Simulation summary

Co3Se2 in Cmcm was studied in PBEsol+DMFT, where its Sommerfeld parameter γ equals 20.460 mJ/(mol K²).

Within r²SCAN+U, buetschliite-type K2Mn(SeO3)2 is found to have a constant-volume heat capacity at 50 K of 63 J/(mol K), a constant-volume heat capacity at 100 K of 130 J/(mol K), a constant-volume heat capacity at 200 K of 191 J/(mol K), a constant-volume heat capacity at 298 K of 222 J/(mol K), a constant-volume heat capacity at 600 K of 256 J/(mol K) and a constant-volume heat capacity at 1000 K of 267 J/(mol K).

Experiment gives Ti2AlC (P63/mmc) a density of 4.1 g/cm³ (211 MAX phase), a bulk modulus of 144 GPa (MAX phase) and a heat capacity of 78 J/(mol K) (ceramic, 298 K). Within r2SCAN, Ti2AlC MAX phase in P63/mmc is found to have a V(300 K) of 13.99 Å³/atom, a theoretical density at a temperature of 300 K of 4.00 g cm⁻³, a static bulk modulus of 146 GPa, a bulk modulus at 0 K of 143 GPa, a bulk modulus at 300 K of 141 GPa and a Cp(300 K) of 79.6 J/(mol K).

Within r2SCAN, Mg2Pt4Ga3 in Cmce is found to have an energy above the ground-state hull of 21 meV atom⁻¹, an atomisation energy per atom of 4.61 eV atom⁻¹, a total density of states (TDOS) at EF of 0.31 per eV per atom, a band-structure Sommerfeld coefficient γ_band of 6.66 mJ/(mol K²), a ρ_calc of 11.59 g cm⁻³ and a SOC-corrected formation energy of -0.729 eV atom⁻¹.